Computed values

compound, space group, functional, "orbital moments (spins along b, Cr) [μB]", "orbital moments (spins along b, V) [μB]"
Li2CrVO4, "C2/m, monoclinic", r2SCAN + SOC, -0.023, -0.037